Calculated properties

With r²SCAN, we obtain for Mg<sub>2</sub>Ga<sub>2</sub>O<sub>5</sub> (P2<sub>1</sub>, no. 4) a magnetic moment per formula unit of 0.00 μB.
Calculations on AgFeOBr<sub>2</sub> (Pca2<sub>1</sub>, no. 29) with r2SCAN+U+rVV10 yield a magnetic moment per formula unit of 0.00 μB.
With r²SCAN, we obtain for ScOs2Sb (Fm-3m) a magnetic moment per formula unit of 0.00 μB.
With r²SCAN, we obtain for Na<sub>2</sub>BaGeO<sub>4</sub> (I-42m, no. 121) a magnetic moment per formula unit of 0.00 μB.
With r2SCAN+rVV10, we obtain for Ba<sub>2</sub>AgF<sub>7</sub> (C2/m, no. 12) a magnetic moment per formula unit of 0.00 μB.
With LDA, we obtain for GdSnO (P4/nmm) (remark: other calculations of this phase find no net moment) a magnetic moment per formula unit of 6.97 μB.
With r2SCAN+U, we obtain for CrNbF<sub>6</sub> (I4/m, no. 87) a magnetic moment per formula unit of 5.00 μB.
With r²SCAN, we obtain for LaTaO4 (P2/c) a magnetic moment per formula unit of 0.00 μB.
With optB88-vdW+U, we obtain for VCrGe<sub>2</sub>O<sub>8</sub> (Imm2, no. 44) (remark: another spin order may be lower) a magnetic moment per formula unit of 3.0 μB.
Calculations on AcCuTeO<sub>6</sub> (P312, no. 149) with AM05 (remark: other calculations of this phase find no net moment) yield a magnetic moment per formula unit of 2.00 μB.
With r2SCANh, we obtain for lead zinc tungstate (R3, no. 146) a magnetic moment per formula unit of 0.00 μB.
Calculations on Sn5O6 (P21/c) with r2SCAN+rVV10 yield a magnetic moment per formula unit of 0.00 μB.